{"formula": "diamond-cubic Ge", "sg": "Fd-3m", "xc": "LDA", "unit-cell volume (8 atoms) [Å³]": 178.7}
{"formula": "BaMnSO", "sg": "P21/m", "xc": "r2SCAN", "unit-cell volume (8 atoms) [Å³]": 161.4, "volume per atom [Å³]": 20.17}
{"formula": "Al₂Cu₂Co₂TiHf", "sg": "P4̄m2, No. 115", "xc": "r2SCAN", "unit-cell volume [Å³]": 109.0, "number of atoms in the cell": 8}
{"formula": "AlBi₃Se₆", "sg": "R3m, No. 160", "xc": "vdW-DF3-opt2", "unit-cell volume (hexagonal axes, 30 atoms) [Å³]": 808.0}
{"formula": "Ni₄PtMn₃", "sg": "Cmmm, No. 65", "xc": "r²SCAN+rVV10", "unit-cell volume [Å³]": 196.4, "number of atoms in the cell": 16}
{"formula": "NdV4FeTl7", "sg": "Imm2", "xc": "PBE", "unit-cell volume (Z = 2) [Å³]": 560.8}
{"formula": "TiAl2", "sg": "I41/amd", "xc": "r2SCAN", "unit-cell volume [Å³]": 376.6, "number of formula units Z": 8}
{"formula": "Zn₂AgPd₂Ca", "sg": "P3̄m1, No. 164", "xc": "AM05", "unit-cell volume [Å³]": 106.4, "number of formula units Z": 1}
{"formula": "BeCaO2", "sg": "I-42d", "xc": "MACE-MPA-0 (machine-learned potential)", "unit-cell volume (Z = 4) [Å³]": 167.2}
{"formula": "KN3", "sg": "R-3m", "xc": "MACE-MPA-0 (machine-learned potential)", "unit-cell volume (hexagonal axes) [Å³]": 246.5, "number of atoms in the cell": 12}
{"formula": "Co₆NiGe", "sg": "P6̄m2, No. 187", "xc": "r2SCAN", "unit-cell volume (8 atoms) [Å³]": 88.04}
{"formula": "SnGa₂Ir₂RhY₃", "sg": "Amm2, No. 38", "xc": "r2SCAN", "unit-cell volume [Å³]": 354.1, "number of formula units Z": 2, "volume per atom [Å³]": 19.67}
{"formula": "CsSb₂F₇", "sg": "C2/c, No. 15", "xc": "r2SCAN", "unit-cell volume (40 atoms) [Å³]": 732.4}
{"formula": "Pd₂₀Te₇", "sg": "R3̄, No. 148", "xc": "r2SCAN", "unit-cell volume (hexagonal axes, Z = 3) [Å³]": 1394, "volume per atom [Å³]": 17.21}
{"formula": "AgBS2", "sg": "I-42d", "xc": "PET-OMAD-S (machine-learned potential)", "unit-cell volume (Z = 4) [Å³]": 250.8, "volume per atom [Å³]": 15.67}
{"formula": "ZnIn₆GeN₈", "sg": "P4̄2m, No. 111", "xc": "r2SCAN", "unit-cell volume (16 atoms) [Å³]": 232.2, "volume per atom [Å³]": 14.51}
{"formula": "Cu₂InYTe₄", "sg": "P2/m, No. 10", "xc": "PBEsol", "unit-cell volume [Å³]": 214.5, "number of atoms in the cell": 8, "volume per atom [Å³]": 26.81}
{"formula": "C₆H₄Br₂O₂S", "sg": "Cc, No. 9", "xc": "r²SCAN+rVV10", "unit-cell volume (Z = 8) [Å³]": 1597, "volume per atom [Å³]": 13.31}
{"formula": "HgPd₃", "sg": "I4/mmm, No. 139", "xc": "PET-OMAD-S (machine-learned potential)", "unit-cell volume (Z = 2) [Å³]": 125.2, "volume per atom [Å³]": 15.66}
{"formula": "HfSbTe", "sg": "P4/nmm, No. 129", "xc": "r2SCAN", "unit-cell volume (6 atoms) [Å³]": 150.8}
{"formula": "Ba2Au2Sn", "sg": "C2/m", "xc": "BEEF-vdW", "unit-cell volume [Å³]": 321.4, "number of formula units Z": 2, "volume per atom [Å³]": 32.14}
{"formula": "CaB2O4", "sg": "C2/c", "xc": "r2SCAN", "unit-cell volume [Å³]": 307.2, "number of formula units Z": 4}
{"formula": "AuRh₂La₂", "sg": "P4/mbm, No. 127", "xc": "r2SCAN", "unit-cell volume [Å³]": 222.8, "number of atoms in the cell": 10, "volume per atom [Å³]": 22.28}
{"formula": "Sr₁₀O₂₅P₆", "sg": "P3, No. 143", "xc": "r2SCAN", "unit-cell volume [Å³]": 597.4, "number of atoms in the cell": 41}
{"formula": "MgZn2Cd4O7", "sg": "Imm2", "xc": "PBEsol", "unit-cell volume [Å³]": 394.5, "number of atoms in the cell": 28}
{"formula": "GeCSi₁₀", "sg": "Cm, No. 8", "xc": "LDA", "unit-cell volume (24 atoms) [Å³]": 427.7}
{"formula": "Ag₂RuY₂", "sg": "I4/mmm, No. 139", "xc": "r2SCAN", "unit-cell volume (10 atoms) [Å³]": 205.9}
{"formula": "CuSrLiF₆", "sg": "P312, No. 149", "xc": "r2SCAN", "unit-cell volume [Å³]": 117.9, "number of formula units Z": 1, "volume per atom [Å³]": 13.10}
{"formula": "AlMnLa₂O₆", "sg": "P4/mmm, No. 123", "xc": "CHGNet 0.3.0 (machine-learned potential)", "unit-cell volume (10 atoms) [Å³]": 116.7}
{"formula": "copper(I) selenide", "sg": "F4̄3m, No. 216", "xc": "PBEsol", "unit-cell volume [Å³]": 183.8, "number of atoms in the cell": 12}
{"formula": "SiGe₅P₈", "sg": "Pm, No. 6", "xc": "PBEsol", "unit-cell volume [Å³]": 312.9, "number of atoms in the cell": 14, "volume per atom [Å³]": 22.35}
{"formula": "wurtzite AlAs", "sg": "P63mc", "xc": "r2SCAN", "unit-cell volume (4 atoms) [Å³]": 91.55}